DFT results

compound  space group  case  theory  remark  result  lab value
ZrSnSeS3  Pmn21  -  r²SCAN+rVV10  -  effective mass of electrons 0.54 m_e  -
AsCsInSb₃  Pnma, No. 62  -  DFT-r2SCAN  -  magnetic moment 0.00 μ_B/atom  -
amorphous As36Ge28S36  -  -  r²SCAN+rVV10  a learned potential made the glass; this method failed its lab check; its conductivities tend to be low  thermal conductivity at 600 K from Allen-Feldman theory 0.206 W m⁻¹ K⁻¹  -
Sc2SnSi3O11  P1  on the lattice of Al2SnSi3O11  DD-r²SCANH  -  calculated electronic band gap 7.19 eV  -
AgAu₃  Pmm2, No. 25  3 GPa  DFT-r2SCAN  -  largest Au–ligand distance in the first coordination shell 2.915 Å; relative volume change -2.048 %  -
Fe₁₄GaIr  Cmmm, No. 65  -  DFT-r2SCAN  -  maximum ρλ over the transport axes 17.3 ×10⁻¹⁶ Ω m²; spin polarization of the current 65 %  -
BIrMg  P6₂22, No. 180  -  DFT-r2SCAN  -  reflectivity at 450 nm 47 %; reflectivity at 550 nm 48 %; reflectivity at 633 nm 46 %; reflectivity at 650 nm 45 %  -
IrSSe₂Y₄  Imma, No. 74  -  DFT-r2SCAN  -  per-atom electron population of the occupied Y(4d) states 2.0; DOS-weighted average of E − E_F over occupied Y 4d states -3.23 eV; per-atom electron population of the occupied Ir(5d) states 8.1; DOS-weighted average of E − E_F over occupied Ir 5d states -2.66 eV; per-atom electron population of the occupied Se(4p) states 4.7; DOS-weighted average of E − E_F over occupied Se 4p states -4.47 eV  -
LaNaO₆Os  P312, No. 149  -  DFT-r2SCAN  -  conduction-band density-of-states effective mass 1.1 m_e; 300 K effective density of conduction-band states N_C 2.8e+19 cm⁻³; energy separation to the next conduction band 0.44 eV; hole effective mass m_p* 6.2 m_e; m_h* (DOS) 17 m_e; effective density of states for holes at room temperature 1.7e+21 cm⁻³  -
Co(0001)/YAlO₃(100) (orthorhombic perovskite structure) stack  -  -  r²SCAN+rVV10  this method failed a lab check: a work of adhesion's change between two substrates  separation work 1.38 J/m²; effective work of adhesion min(W_sep, 2γ_metal) 1.38 J/m²; contact angle 117 °  -
LaRu  Pm-3m  -  PET-OMAD-S (machine-learned potential)  without LO-TO splitting  highest optical phonon frequency at Γ 101 1/cm  -
monoclinic F₂Sn  -  -  DFT-r2SCAN  -  shear modulus 13.1 GPa; Young's modulus 31.6 GPa; Poisson ratio 0.21; ρ_calc 4.93 g/cm^3; incompressibility K 16.8 GPa; Ranganathan–Ostoja-Starzewski anisotropy index 2.1  shear modulus 12.06 GPa (monoclinic, single crystal, 293 K, Hill average of single-crystal constants, ultrasonic pulse), Poisson's ratio 0.216 (monoclinic, single crystal, 293 K, Hill average of single-crystal constants, ultrasonic pulse), density 4.875 g/cm³ (monoclinic, single crystal, 293 K, X-ray), bulk modulus 17.19 GPa (monoclinic, single crystal, 293 K, adiabatic, Hill average of single-crystal constants, ultrasonic pulse)
In₃Se₆Sm₂Tm  C2/m, No. 12  -  r²SCAN+rVV10  -  VB1–VB2 splitting 1.58 eV  -
GaLi₂NiO₄  P2/m, No. 10  -  r²SCAN+U shifted to the HSE06 gap  -  calculated blueshift of the absorption onset from the bandgap 0.42 eV; photon energy at which the direct absorption coefficient reaches 10 μm⁻¹ 2.33 eV; absorption coefficient at 589 nm from direct transitions 0.00 per μm; photovoltaic efficiency limit of a 0.5 μm film from direct optical transitions 13.8 %  -
Ba₂CuF₂O₂  I4/mmm, No. 139  -  DFT-PBEsol  -  minimum optical phonon frequency ω_min at the Γ point (imaginary modes negative) 82.60 1/cm  -
pseudocubic Si3P4  P-43m  interstitial P, in the growth that favours it most  r²SCAN with HSE06 band edges  further charges may be stable  E_f(q = -1, E_F = E_VBM) 4.05 eV  -
Cu₂HfS₂Se  C2/m, No. 12  -  r²SCAN with spin–orbit coupling  The undoped crystal's own electrons and holes change the coefficient by 10 μV/K or more up to 10¹⁹ per cm³ at 900 K, and the second set's often at heavier doping and lower temperature too. Those values hang on the gap, and on giving electrons and holes the same relaxation time. r2SCAN usually makes a gap too narrow  intrinsic conductivity per unit relaxation time (σ/τ) along the best-conducting principal axis at T = 600 K 0.0019 ×10¹⁸ per Ω m s; intrinsic conductivity per unit relaxation time (σ/τ) along the best-conducting principal axis at T = 900 K 0.070 ×10¹⁸ per Ω m s; undoped conductivity-to-relaxation-time ratio in the second most conductive principal direction at 600 K 0.00057 ×10¹⁸ per Ω m s; undoped conductivity-to-relaxation-time ratio in the second most conductive principal direction at 900 K 0.020 ×10¹⁸ per Ω m s; σ_3/τ (undoped, 600 K) 0.00031 ×10¹⁸ per Ω m s; σ_3/τ (undoped, 900 K) 0.010 ×10¹⁸ per Ω m s  -
Ga₂NbTi₃  P4/mmm, No. 123  -  DFT-r2SCAN  -  zz component of the Nb electric-field-gradient tensor in its principal axis system 4.58 ×10²¹ V/m²; (V_xx − V_yy)/V_zz at the Nb site 0.00; magnitude of the Nb quadrupole coupling constant 35.5 MHz; highest nuclear quadrupole resonance frequency of niobium 5.91 MHz; zz component of the Ga electric-field-gradient tensor in its principal axis system -2.37 ×10²¹ V/m²; (V_xx − V_yy)/V_zz at the Ga site 0.00  -
SrZn3Al4  P4/mmm  -  DFT-r2SCAN  -  reflection dip wavelength λ_dip 720 nm; dip reflectivity R_dip 48 %  -
TiVW₂  Fm3̄m, No. 225  -  DFT-r2SCAN  -  ΔH_f 0.04 eV/atom  -
Cd₃S₄TeZn₂  R3m, No. 160  -  DFT-r2SCAN  -  minimum optical phonon frequency ω_min at the Γ point (imaginary modes negative) 28.20 1/cm  -
Ba₂GeSiSr₂  Imma, No. 74  -  DFT-r2SCAN  doubtful: it includes the strain energy of another functional's geometry  ΔH_f -0.38 eV/atom  -
BeFe₂Ir₄Mg(102) slab  I4₁/amd, No. 141  -  DFT-r2SCAN  -  surface energy γ 2.42 J/m²  -
Tl2PbVCl6  P-1  -  DFT-HSE06  -  calculated minimum direct energy gap 3.17 eV; calculated band gap with SOC 2.67 eV  -